DFT results

SrNiZnSi₂ (strontium nickel zinc silicide) [I4̄m2]; DFT (PBEsol); magnetization M: 0.00 μB per atom
Y₃Pt₂P₂ (yttrium platinum phosphide) [R3̄m]; r2SCAN+rVV10; magnetization M: 0.00 μB per atom
Co₂₁Os₂B₆ (cobalt osmium boride) [Fm3̄m]; DFT (r2SCAN) (remark: the magnetic order is undecided); magnetization M: 0.98 μB per atom
Ba₂Ag₄PbS₅ (barium silver lead sulfide) [R3̄m]; hybrid DFT (HSE06); magnetization M: 0.00 μB per atom
TlLaO₂ (thallium lanthanum oxide) [R3m]; DFT (r2SCAN); magnetization M: 0.00 μB per atom
LiBC [F-43m]; DFT (r2SCAN); magnetization M: 0.00 μB per atom
LiMgCuBe3 [R-3m]; DFT (r2SCAN); magnetization M: 0.00 μB per atom
Y-Ga compound YGa [Cmcm]; DFT (PBE); magnetization M: 0.00 μB per atom